According to r2SCAN + SOC, aluminium bromide (AlBr<sub>3</sub>) in C2/m has an energy separation of the spin-split valence bands of 0.00 meV, a valence-band spin-splitting coefficient α of 0.00 eV Å, a CB spin splitting of 0.00 meV and a SOC-induced spin-splitting parameter α (conduction band) of 0.00 eV Å.
At the r2SCAN + SOC level, FrRb<sub>4</sub>Au<sub>5</sub> in P4/mmm shows an energy separation of the spin-split valence bands of 0.00 meV, a valence-band spin-splitting coefficient α of 0.00 eV Å, a CB spin splitting of 0.00 meV and a SOC-induced spin-splitting parameter α (conduction band) of 0.00 eV Å.
According to r2SCAN + SOC, CuScSnTe<sub>3</sub> in Cmcm has an energy separation of the spin-split valence bands of 0.00 meV, a valence-band spin-splitting coefficient α of 0.00 eV Å, a CB spin splitting of 0.00 meV and a SOC-induced spin-splitting parameter α (conduction band) of 0.00 eV Å.
At the r2SCAN + SOC level, K2MgCl3F in Immm shows an energy separation of the spin-split valence bands of 0.00 meV, a valence-band spin-splitting coefficient α of 0.00 eV Å, a CB spin splitting of 0.00 meV and a SOC-induced spin-splitting parameter α (conduction band) of 0.00 eV Å.
At the r2SCAN + SOC level, C11H9ClO4 in P21 shows an energy separation of the spin-split valence bands of 0.00 meV and a CB spin splitting of 0.00 meV.
At the r2SCAN + SOC level, Li<sub>3</sub>Y<sub>2</sub>ScSe<sub>6</sub> in C2/m shows an energy separation of the spin-split valence bands of 0.00 meV, a valence-band spin-splitting coefficient α of 0.00 eV Å, a CB spin splitting of 0.00 meV and a SOC-induced spin-splitting parameter α (conduction band) of 0.00 eV Å.
At the r2SCAN + SOC level, LiAc<sub>2</sub>BiO<sub>6</sub> in P2<sub>1</sub>/c shows an energy separation of the spin-split valence bands of 0.00 meV, a valence-band spin-splitting coefficient α of 0.00 eV Å, a CB spin splitting of 0.00 meV and a SOC-induced spin-splitting parameter α (conduction band) of 0.00 eV Å.
According to r2SCAN + SOC, CsH<sub>5</sub>P<sub>2</sub>O<sub>6</sub> in C2/c has an energy separation of the spin-split valence bands of 0.00 meV, a valence-band spin-splitting coefficient α of 0.00 eV Å, a CB spin splitting of 0.00 meV and a SOC-induced spin-splitting parameter α (conduction band) of 0.00 eV Å.
At the r2SCAN + SOC level, PbTiO4 in I41md shows an energy separation of the spin-split valence bands of 0.00 meV, a CB spin splitting of 0.00 meV and a SOC-induced spin-splitting parameter α (conduction band) of 0.07 eV Å.
At the r2SCAN + SOC level, LiTlAgCl3 in P21/m shows an energy separation of the spin-split valence bands of 0.00 meV, a valence-band spin-splitting coefficient α of 0.00 eV Å, a CB spin splitting of 0.00 meV and a SOC-induced spin-splitting parameter α (conduction band) of 0.00 eV Å.
At the r2SCAN + SOC level, BaAs3 in P21/c shows an energy separation of the spin-split valence bands of 0.00 meV, a valence-band spin-splitting coefficient α of 0.00 eV Å, a CB spin splitting of 0.00 meV and a SOC-induced spin-splitting parameter α (conduction band) of 0.00 eV Å.
At the r2SCAN + SOC level, NaAg2LaCl6 in R-3 shows an energy separation of the spin-split valence bands of 0.00 meV, a valence-band spin-splitting coefficient α of 0.00 eV Å, a CB spin splitting of 0.00 meV and a SOC-induced spin-splitting parameter α (conduction band) of 0.00 eV Å.
At the r2SCAN + SOC level, laurionite-type lead iodide hydroxide shows an energy separation of the spin-split valence bands of 0.00 meV, a valence-band spin-splitting coefficient α of 0.00 eV Å, a CB spin splitting of 0.00 meV and a SOC-induced spin-splitting parameter α (conduction band) of 0.00 eV Å.
According to r2SCAN + SOC, C<sub>15</sub>H<sub>15</sub>N<sub>3</sub>O<sub>5</sub>S in P-1 has an energy separation of the spin-split valence bands of 0.00 meV, a valence-band spin-splitting coefficient α of 0.00 eV Å, a CB spin splitting of 0.00 meV and a SOC-induced spin-splitting parameter α (conduction band) of 0.00 eV Å.
According to r2SCAN + SOC, Rb<sub>8</sub>Bi<sub>2</sub>Se in Immm has an energy separation of the spin-split valence bands of 0.00 meV, a valence-band spin-splitting coefficient α of 0.00 eV Å, a CB spin splitting of 0.00 meV and a SOC-induced spin-splitting parameter α (conduction band) of 0.00 eV Å.
At the r2SCAN + SOC level, ordered Rb<sub>0.8</sub>K<sub>0.2</sub>Br in Immm shows an energy separation of the spin-split valence bands of 0.00 meV, a valence-band spin-splitting coefficient α of 0.00 eV Å, a CB spin splitting of 0.00 meV and a SOC-induced spin-splitting parameter α (conduction band) of 0.00 eV Å.
According to r2SCAN + SOC, C8H18F6O6P2S2 in R-3m has an energy separation of the spin-split valence bands of 0.00 meV, a valence-band spin-splitting coefficient α of 0.00 eV Å, a CB spin splitting of 0.00 meV and a SOC-induced spin-splitting parameter α (conduction band) of 0.00 eV Å.
At the r2SCAN + SOC level, Cd(NH<sub>3</sub>)<sub>2</sub>S in C2/c shows an energy separation of the spin-split valence bands of 0.00 meV, a valence-band spin-splitting coefficient α of 0.00 eV Å, a CB spin splitting of 0.00 meV and a SOC-induced spin-splitting parameter α (conduction band) of 0.00 eV Å.
At the r2SCAN + SOC level, YVRh2Sb2 in Pmn21 shows an energy separation of the spin-split valence bands of 0.00 meV, a valence-band spin-splitting coefficient α of 0.15 eV Å and a CB spin splitting of 19 meV.
At the r2SCAN + SOC level, Sr<sub>5</sub>Bi<sub>2</sub>OS in P4/mmm shows an energy separation of the spin-split valence bands of 0.00 meV, a valence-band spin-splitting coefficient α of 0.00 eV Å, a CB spin splitting of 0.00 meV and a SOC-induced spin-splitting parameter α (conduction band) of 0.00 eV Å.
At the r2SCAN + SOC level, RbAuTe in Pmma shows an energy separation of the spin-split valence bands of 0.00 meV, a valence-band spin-splitting coefficient α of 0.00 eV Å, a CB spin splitting of 0.00 meV and a SOC-induced spin-splitting parameter α (conduction band) of 0.00 eV Å.
According to r2SCAN + SOC, Sr6N2Te3 in I4/mmm has an energy separation of the spin-split valence bands of 0.00 meV, a valence-band spin-splitting coefficient α of 0.00 eV Å, a CB spin splitting of 0.00 meV and a SOC-induced spin-splitting parameter α (conduction band) of 0.00 eV Å.
According to r2SCAN + SOC, SrPb<sub>2</sub>CdF<sub>8</sub> in Pmmm has an energy separation of the spin-split valence bands of 0.00 meV, a valence-band spin-splitting coefficient α of 0.00 eV Å, a CB spin splitting of 0.00 meV and a SOC-induced spin-splitting parameter α (conduction band) of 0.00 eV Å.
According to r2SCAN + SOC, 3R-molybdenum sulfoselenide has an energy separation of the spin-split valence bands of 0.00 meV and a CB spin splitting of 32 meV.